[r²SCAN+rVV10] Li-Hg-Sn compound Li3Hg3Sn in R3m: unit cell volume (hexagonal axes, 21 atoms) = 401.7 Å³
[DFT-PBEsol] InSe in I4/mcm: unit cell volume (Z = 8) = 423.4 Å³, volume per atom = 26.46 Å³
[DFT (r2SCAN)] Gd5Ru2O12 (gadolinium ruthenium oxide) in C2/m: unit cell volume = 516.8 Å³, number of formula units Z = 2
[PET-OMAD-S (machine-learned potential)] Zr2Ti2AsSb in I4mm: unit cell volume = 223.3 Å³, number of atoms in the cell = 12
[DFT (r2SCAN)] Ta2Mn3Al in Cmmm (remark: doubtful: the run may have ended in a false, metastable or unconverged electronic or spin state): unit cell volume (Z = 2) = 174.2 Å³
[DFT (r2SCAN)] Fe3Ge2 (iron germanide) in R-3m: unit cell volume (hexagonal axes) = 414.0 Å³, number of atoms in the cell = 30
[DFT-PBEsol] Ba-Pd-Al compound BaPd2Al2 in I4/mmm: unit cell volume (Z = 2) = 215.2 Å³
[DFT (r2SCAN)] CoAl2Si (cobalt aluminum silicide) in C2/m: unit cell volume = 438.1 Å³, number of atoms in the cell = 32
[MACE-MPA-0 (machine-learned potential)] AlB2-type VB2 in P6/mmm: unit cell volume (3 atoms) = 23.48 Å³, volume per atom = 7.827 Å³
[PBE+D3(BJ)] ZnSnO2 (zinc tin oxide) in P4mm: unit cell volume = 66.76 Å³, number of atoms in the cell = 4
[DFT-PBEsol] BiNbSe4 (bismuth niobium selenide) in Pnna: unit cell volume = 611.3 Å³, number of atoms in the cell = 24
[PET-MAD-S 1.6 (machine-learned potential)] TiTaSiGe in Cm: unit cell volume (Z = 2) = 127.3 Å³
[hybrid DFT (HSE06)] Zn4TeSe3 in R3m: unit cell volume (hexagonal axes) = 590.2 Å³, number of formula units Z = 3
[DFT-PBE] CuTiGe (copper titanium germanide) in Cmcm: unit cell volume = 177.9 Å³, number of formula units Z = 4, volume per atom = 14.83 Å³
[PET-OMat-S (machine-learned potential)] AgSnAs in C2: unit cell volume = 317.6 Å³, number of atoms in the cell = 12
[r²SCAN+rVV10] ZrP2S7 in C2: unit cell volume (Z = 2) = 529.0 Å³, volume per atom = 26.45 Å³